## ordered Hf0.5Zr0.5O2 (Pc, no. 7), Hf-site Ga neighboring Hf-site W, chemically ordered alloy
HSE06 results
remark: a level of Ga_Hf–W_Hf may be missing
transition level ε(-/2-) measured from the VBM: 4.78 eV
transition level ε(-/2-) measured down from the CBM: 0.81 eV